In5B2N5P2 (space group R3m, no. 160) was studied in rev-vdW-DF2, where its cell volume V (hexagonal axes) equals 606.9 Å³ and its number of atoms in the cell equals 42.

Within rSCAN, mercury selenide (space group P3221, no. 154) is found to have a unit cell volume (Z = 3) of 165.4 Å³.

Within r²SCAN, La2Mg3Pd2 (space group C2/m, no. 12) is found to have a cell volume V of 334.7 Å³, a number of atoms in the cell of 14 and a volume per atom of 23.91 Å³.

Within r²SCAN, Co5Ni5Pt2 (space group C2/m, no. 12) is found to have a volume of the unit cell (24 atoms) of 277.2 Å³.

NiAs-type scandium monotelluride (space group P63/mmc, no. 194) was studied in LDA, where its cell volume equals 96.00 Å³ and its number of atoms in the cell equals 4.

Within MACE-MPA-0 (machine-learned potential), YInN2 (space group R-3m, no. 166) is found to have a cell volume (hexagonal axes) of 166.6 Å³, a number of formula units Z of 3 and a volume per atom of 13.88 Å³.

Within r2SCAN+rVV10, Tl4Ca3O9 (space group C2/m, no. 12) is found to have a unit cell volume of 441.0 Å³ and a number of formula units Z of 2.

Within r²SCAN, Y4IrCu3 (space group Im-3m, no. 229) is found to have a volume of the conventional unit cell of 327.2 Å³, a number of formula units Z of 2 and a volume per atom of 20.45 Å³.

Ba3PtZn2 (space group Pnma, no. 62) was studied in r²SCAN, where its conventional cell volume equals 813.1 Å³ and its number of atoms in the cell equals 24.

SrCo4RhP2 (space group Immm, no. 71) was studied in GGA-PBEsol, where its unit cell volume equals 215.4 Å³ and its number of atoms in the cell equals 16.

Within r²SCAN, SrTi2SnO6 (space group R3m) is found to have a unit cell volume (hexagonal axes) of 369.3 Å³, a number of atoms in the cell of 30 and a volume per atom of 12.31 Å³.

Within WC, ScAlTe3 (space group R-3, no. 148) is found to have a cell volume (hexagonal axes, Z = 6) of 829.2 Å³.